{"compound": "YScO3 (yttrium scandium oxide)", "space_group": "Imma, orthorhombic", "method": "MACE-MPA-0 (machine-learned potential)", "volume of the conventional unit cell [Å³]": 257.3, "number of formula units Z": 4}
{"compound": "Ti2InN (titanium indium nitride)", "space_group": "R3m, rhombohedral", "method": "r²SCAN", "volume of the conventional unit cell (hexagonal axes) [Å³]": 171.7, "number of formula units Z": 3}
{"compound": "InNiO3", "space_group": "Pnma", "method": "PBEsol", "remark": "doubtful", "volume of the conventional unit cell (20 atoms) [Å³]": 199.5}
{"compound": "CaLaRhPt intermetallic", "space_group": "Amm2, orthorhombic", "method": "MACE-MPA-0 (machine-learned potential)", "volume of the conventional unit cell [Å³]": 189.9, "number of formula units Z": 2}
{"compound": "Sc4FeCo3", "space_group": "P4/mmm", "method": "SevenNet-l3i5 (machine-learned potential)", "volume of the conventional unit cell (8 atoms) [Å³]": 120.8}
{"compound": "Pb(O2)Br2", "space_group": "C2/m, monoclinic", "method": "r2SCAN+rVV10", "volume of the conventional unit cell [Å³]": 289.5, "number of formula units Z": 2}
{"compound": "CsZnTlCl4 (cesium zinc thallium chloride)", "space_group": "I4mm, tetragonal", "method": "r²SCAN", "volume of the conventional unit cell [Å³]": 418.5, "number of formula units Z": 2}
{"compound": "ScNi", "space_group": "Pm-3m", "method": "r2SCAN0", "volume of the conventional unit cell [Å³]": 30.92, "number of atoms in the cell": 2}
{"compound": "KYBeF6 (potassium yttrium beryllium fluoride)", "space_group": "P21/m, monoclinic", "method": "r²SCAN", "volume of the conventional unit cell [Å³]": 235.6, "number of atoms in the cell": 18}
{"compound": "V2TcRu", "space_group": "Fm-3m", "method": "r²SCAN", "volume of the conventional unit cell [Å³]": 215.7, "number of formula units Z": 4, "volume per atom [Å³]": 13.48}
{"compound": "Y2CuO2 (yttrium copper oxide)", "space_group": "I4/mmm, tetragonal", "method": "PBEsol", "volume of the conventional unit cell [Å³]": 171.6, "number of atoms in the cell": 10}
{"compound": "Li2Mg3Pb2 intermetallic", "space_group": "Ibam, orthorhombic", "method": "r²SCAN", "volume of the conventional unit cell (Z = 4) [Å³]": 646.2}
{"compound": "MnF3 (manganese fluoride)", "space_group": "Fd-3m, cubic", "method": "PBE", "volume of the conventional unit cell (Z = 16) [Å³]": 1132, "volume per atom [Å³]": 17.68}
{"compound": "KLaTi2O6 (potassium lanthanum titanium oxide)", "space_group": "Amm2, orthorhombic", "method": "PBEsol", "volume of the conventional unit cell (20 atoms) [Å³]": 235.8}
{"compound": "Li4NCl", "space_group": "R-3m", "method": "optB88-vdW", "volume of the conventional unit cell (hexagonal axes, Z = 3) [Å³]": 225.6}
{"compound": "ZrPt2SSe5", "space_group": "P3m1, trigonal", "method": "r2SCAN+rVV10", "volume of the conventional unit cell (9 atoms) [Å³]": 200.6}